{"formula": "NaAlGe₂O₆", "sg": "R3", "xc": "r2SCAN", "ΔEf [eV/atom]": -2.16}
{"formula": "Cu2O, doped with 10^18.5 cm⁻³ Na, grown at 1000 °C with anion share 1", "xc": "VASP (PBEsol)", "acceptor level EA [eV]": 0.145}
{"formula": "tin niobium sulfide (SnNb₂S₄)", "sg": "R3̄m", "xc": "r²SCAN with the coupling to phonons", "electronic specific heat coefficient γ calculated with r2SCAN [mJ/(mol K²)]": 19.43}
{"formula": "calcium manganese chromium oxide (CaMnCr₂O₆)", "sg": "Amm2", "xc": "r²SCAN+U", "ρ [g/cm3]": 4.04}
{"formula": "MgZnSe2", "sg": "P3m1", "xc": "PBEsol", "min. optical phonon freq. at Γ (imag. as negative) [cm^-1]": 49.16, "direction-averaged optical dielectric constant": 5.971, "average lattice thermal conductivity at room temperature [W/mK]": 10.48, "κL (⊥ c, 300 K) [W/mK]": 10.93, "κL along the c axis at room temperature [W/mK]": 9.576, "mean κ_lat of the monoisotopic crystal at room temperature [W/mK]": 11.04}
{"formula": "barium lanthanum beryllium oxide (BaLa₂BeO₅)", "sg": "I4/mcm", "xc": "r²SCAN, of the electrons alone, at long wavelengths", "n": 2.100, "optical birefringence": 0.081}
{"formula": "magnesium zinc oxide (MgZnO₂)", "sg": "R3̄m", "case": "under uniaxial strain of -2% in the [0001] direction", "xc": "PBEsol", "energy relative to the unstrained structure [meV per atom]": 3.373, "uniaxial stress σ (positive in tension) [GPa]": -5.428}
{"formula": "Si₅P₄H₁₀", "sg": "P1", "xc": "HSE06", "calculated electronic band gap [eV]": 4.19}
{"formula": "sulvanite-type copper tantalum sulfide", "sg": "P4̄3m", "xc": "r²SCAN+rVV10", "net magnetic moment μ [Bohr magnetons per atom]": 0.00}
{"formula": "magnesium hexafluorosilicate", "sg": "P312", "xc": "HSE06", "ΔEf [eV/atom]": -3.45}
{"formula": "LiCoGe₂O₆", "sg": "P1", "xc": "r²SCAN+U", "site magnetic moment (max.) [μB]": 2.96, "μ_0M_s [T]": 0.00, "energy advantage of parallel spin alignment over the best alternative arrangement [meV per magnetic atom]": -10}
{"formula": "L10 NiPd", "xc": "revTPSS", "remark": "doubtful: the cell and its end members may not have kept one structure", "mixing energy relative to Ni and Pd in the Fm3̄m structure [meV per atom]": 38.80}
{"formula": "CaNiGe", "sg": "P4/nmm", "xc": "r2SCAN", "ρ [g/cm3]": 4.98, "cohesive energy [eV/atom]": 4.10, "DOS at EF [per eV per atom]": 0.69}
{"formula": "rubidium palladium hydride (Rb₂PdH₄)", "sg": "I4/mmm", "xc": "the Bethe-Salpeter equation (on r²SCAN's bands)", "BSE-calculated electron–hole binding energy of the lowest-lying spin-singlet exciton [eV]": 1.579, "energy of the first bright exciton relative to the lowest singlet exciton [meV]": 397, "first bright exciton's total oscillator strength [per nm³]": 1.57, "oscillator strength of the first bright exciton along its strongest polarization direction [per nm³]": 4.7, "S1–T1 exciton energy gap [meV]": 529.7}
{"formula": "RhSBr₅", "sg": "P1̄", "xc": "r²SCAN+rVV10", "ΔEf [eV/atom]": -0.33}
{"formula": "fresnoite (Ba₂TiSi₂O₈)", "xc": "r2SCAN", "ΔEf [eV/atom]": -3.29}
{"formula": "In-W compound InW", "sg": "Pm3̄m", "xc": "LDA", "remark": "doubtful: it includes the strain energy of another functional's geometry", "mixing energy relative to W and In in the Im3̄m structure [meV per atom]": 859.4}
{"formula": "wurtzite zinc sulfide", "sg": "P6₃mc", "case": "under uniaxial strain of -0.5% in the [0001] direction", "experiment": "unstrained ZnS (2H, P63mc): band gap = 3.91 eV (2 K, gap at Gamma)", "xc": "HSE06@PBE", "calculated lowest direct band-gap energy E_dir [eV]": 3.523}
{"formula": "InGaSe2", "sg": "Cm", "case": "sheet, 1 layer", "xc": "r²SCAN+rVV10", "cleaving energy [J/m2]": 0.33}
{"formula": "Ba-Ca-Bi compound BaCa₂Bi₂", "sg": "Cmc2₁", "xc": "HSE06", "calculated electronic band gap [eV]": 0.64}
{"formula": "GdLaO3", "sg": "P3m1", "xc": "PBE0", "maximum atom-resolved spin moment [μB]": 6.847}
{"formula": "Zn₂SnGeN₄", "sg": "Pmn2₁", "xc": "HSE06", "calculated min. direct gap [eV]": 1.94}
{"formula": "2H-tin disulfide", "sg": "P3̄m1", "case": "two-dimensional crystal, 1-layer", "xc": "rVV10", "cleaving energy [J/m2]": 0.34}
{"formula": "Nd3Bi7", "sg": "Cmmm", "xc": "PBEsol, fully quasi-harmonic", "mean linear thermal expansion coefficient at room temperature (full QHA, PBEsol) [ppm/K]": 18.7}